Simulation summary

[r2SCAN] orthorhombic Ti-Cr-Rh compound Ti6CrRh5 [Cmmm]: N_3d(EF) of Ti in states/(eV·Ti atom) = 0.94, N_3d(EF) of Cr in states/(eV·Cr atom) = 0.42, N_4d(EF) of Rh in states/(eV·Rh atom) = 0.68